LiVO2 in P4/mmm
functional: LDA+U
remark: not the ground state
magnetic moment: 2.00 μB/formula unit

perovskite RbUO₃
functional: HSE06
remark: other calculations of this phase find no net moment
magnetic moment: 1.0 μB/formula unit

La₂ScMgSb₂ in P4̄m2
functional: r2SCAN+rVV10
magnetic moment: 0.17 μB/formula unit

Co6Ni8CuGa in I4/mmm
functional: r2SCAN
magnetic moment: 16.40 μB/formula unit

FeAl₈Mo₇O₂₄ in Cm
functional: r2SCAN+U
remark: the magnetic order is undecided
magnetic moment: 8.0 μB/formula unit

NiPdSi in P6̄2m
functional: r2SCAN
magnetic moment: 0.00 μB/formula unit

Nb4NiP in P4/mcc
functional: r2SCAN
magnetic moment: 0.00 μB/formula unit

Hf₃Te₂S₂Br₄ in P2/m
functional: r2SCAN
magnetic moment: 0.00 μB/formula unit

NdRh₂Pt₃ in Cmmm
functional: HSE06
remark: another spin order may be lower
magnetic moment: 2.94 μB/formula unit

iron pyroborate in P1̄
functional: RPBE
remark: in its own antiferromagnetic order
magnetic moment: 0.00 μB/formula unit

TlCuFeSe₂ in I4̄m2
functional: r2SCAN
magnetic moment: 0.00 μB/formula unit

sodium magnesium hydride in Pnma
functional: r2SCAN
magnetic moment: 0.00 μB/formula unit

thallium(III) fluoride in R3̄c
functional: r2SCAN
magnetic moment: 0.00 μB/formula unit

BaV₆O₁₁ in P6₃/mmc
functional: r2SCAN+U
magnetic moment: 10.00 μB/formula unit

Ti₃TaSiB₇ in Cmcm
functional: r2SCAN
magnetic moment: 0.00 μB/formula unit

RhPt₂CuNi₄ in I4/mmm
functional: HISS
remark: another spin order may be lower
magnetic moment: 4.69 μB/formula unit

vanadium(V) bromide in C2/m
functional: r2SCAN+D4
magnetic moment: 0.00 μB/formula unit

Cu₂Ta₂Se₅ in P2₁/m
functional: r2SCAN+rVV10
magnetic moment: 0.00 μB/formula unit

Pb₅Ir₃O₁₄ in R3̄m
functional: r2SCAN
magnetic moment: 0.00 μB/formula unit

As₂Se in C2/m
functional: rev-vdW-DF2
magnetic moment: 0.00 μB/formula unit

rocksalt mercury sulfide
functional: r2SCAN+rVV10
magnetic moment: 0.00 μB/formula unit

copper(I) perrhenate in I4̄
functional: r2SCAN+U
magnetic moment: 0.00 μB/formula unit

Zr₄Fe₄Ge₇ in I4/mmm
functional: r2SCAN
magnetic moment: 0.00 μB/formula unit

CrCu₄ in P1̄
functional: BEEF-vdW
remark: not the ground state
magnetic moment: 0.00 μB/formula unit